Calculated properties

Task: estimate the r2SCAN meta-GGA result for ZrNiRhIr (Pmmm, no. 47).
Answer: bulk resistivity times mean free path along the axis where the product is largest 11.5 ×10⁻¹⁶ Ω m² and transport spin polarisation -14 %

Task: estimate the r2SCAN meta-GGA result for Zn8Si (I4/mmm, no. 139).
Answer: bulk resistivity times mean free path along the axis where the product is largest 7.71 ×10⁻¹⁶ Ω m²

Q: What does r2SCAN meta-GGA give for Sc2In (P-62m)?
A: The bulk resistivity times mean free path along the axis where the product is largest is 62.4 ×10⁻¹⁶ Ω m² and the transport spin polarisation is 37 %.

Task: estimate the r2SCAN meta-GGA result for MnNiSi (P-62m, no. 189).
Answer: bulk resistivity times mean free path along the axis where the product is largest 29.6 ×10⁻¹⁶ Ω m² and transport spin polarisation 63 %

Task: estimate the r2SCAN meta-GGA result for YNiGa (Pnma, no. 62).
Answer: bulk resistivity times mean free path along the axis where the product is largest 23.2 ×10⁻¹⁶ Ω m²

Task: estimate the r2SCAN meta-GGA result for CeCrOS2 (C2/m, no. 12).
Answer: bulk resistivity times mean free path along the axis where the product is largest 192 ×10⁻¹⁶ Ω m² and transport spin polarisation 100 %

Task: estimate the r2SCAN meta-GGA result for ZrNb2Rh5 (Pbam, no. 55).
Answer: bulk resistivity times mean free path along the axis where the product is largest 22.4 ×10⁻¹⁶ Ω m²

Q: What does r2SCAN meta-GGA give for Mg4ZnGa (R-3m)?
A: The bulk resistivity times mean free path along the axis where the product is largest is 13.8 ×10⁻¹⁶ Ω m².

Q: What does r2SCAN meta-GGA give for Ti2Rh2Zn (Immm, no. 71)?
A: The bulk resistivity times mean free path along the axis where the product is largest is 15.6 ×10⁻¹⁶ Ω m².

Q: What does r2SCAN meta-GGA give for Hf2Ru3Ga2 (C2/m, no. 12)?
A: The bulk resistivity times mean free path along the axis where the product is largest is 21.9 ×10⁻¹⁶ Ω m².

Q: What does r2SCAN meta-GGA give for NiPd6Ga2 (Fmmm, no. 69)?
A: The bulk resistivity times mean free path along the axis where the product is largest is 18.6 ×10⁻¹⁶ Ω m².

Task: estimate the r2SCAN meta-GGA result for Sc2ZrB6 (P6/mmm, no. 191).
Answer: bulk resistivity times mean free path along the axis where the product is largest 19.0 ×10⁻¹⁶ Ω m²

Q: What does r2SCAN meta-GGA give for La3YNi8 (R3m, no. 160)?
A: The bulk resistivity times mean free path along the axis where the product is largest is 20.8 ×10⁻¹⁶ Ω m².

Q: What does r2SCAN meta-GGA give for AgAl (Pmmn)?
A: The bulk resistivity times mean free path along the axis where the product is largest is 15.4 ×10⁻¹⁶ Ω m².

Task: estimate the r2SCAN meta-GGA result for Sr2RhHfO6 (C2/m).
Answer: bulk resistivity times mean free path along the axis where the product is largest 33.1 ×10⁻¹⁶ Ω m² and transport spin polarisation -100 %

Q: What does r2SCAN meta-GGA give for TiRh5P (P4/mmm, no. 123)?
A: The bulk resistivity times mean free path along the axis where the product is largest is 12.2 ×10⁻¹⁶ Ω m².

Q: What does r2SCAN meta-GGA give for CaPd7Bi2 (I4/mmm, no. 139)?
A: The bulk resistivity times mean free path along the axis where the product is largest is 24.5 ×10⁻¹⁶ Ω m².

Q: What does r2SCAN meta-GGA give for Nb12Al3Sn (Pmmm, no. 47)?
A: The bulk resistivity times mean free path along the axis where the product is largest is 13.9 ×10⁻¹⁶ Ω m².

Task: estimate the r2SCAN meta-GGA result for Mo2RhPt5 (Amm2).
Answer: bulk resistivity times mean free path along the axis where the product is largest 28.2 ×10⁻¹⁶ Ω m²

Task: estimate the r2SCAN meta-GGA result for Zr2Ni2Zn (P4/mbm).
Answer: bulk resistivity times mean free path along the axis where the product is largest 15.0 ×10⁻¹⁶ Ω m²

Q: What does r2SCAN meta-GGA give for HfPd5Sb (P4/mmm)?
A: The bulk resistivity times mean free path along the axis where the product is largest is 51.1 ×10⁻¹⁶ Ω m².

Task: estimate the r2SCAN meta-GGA result for Cu2CoSe4 (C2/m, no. 12).
Answer: bulk resistivity times mean free path along the axis where the product is largest 27.0 ×10⁻¹⁶ Ω m²

Task: estimate the r2SCAN meta-GGA result for HoCoGe (Pnma, no. 62).
Answer: bulk resistivity times mean free path along the axis where the product is largest 29.8 ×10⁻¹⁶ Ω m²

Task: estimate the r2SCAN meta-GGA result for Eu2RhCuIn4 (Amm2, no. 38).
Answer: bulk resistivity times mean free path along the axis where the product is largest 22.4 ×10⁻¹⁶ Ω m² and transport spin polarisation -23 %